Calculated properties

When BeF2(10-10)/Ca2SiO4(100) is calculated with r2SCAN+rVV10, the shortest nearest-neighbor distance across the interface is 1.53 Å. We ran r2SCAN+rVV10 on P6/mmm ThIr5(10-10) on I41md NbP(001) and found that its shortest nearest-neighbor distance across the interface is 2.38 Å.